At the HSE06 level, MgGeO3 in Pbca shows a net magnetic moment per formula unit of 0.00 μB.
According to PBE, NaBaH3 in R-3c has a total spin moment per formula unit of 0.00 μB.
According to HSE06, TiMnIrRu in No. 216 (remark: other calculations of this phase find no net moment) has a total magnetic moment of 4.20 μB/formula unit.
At the r²SCAN level, ZnMoO4·H2O in No. 70 shows a total magnetic moment of 0.00 μB/formula unit.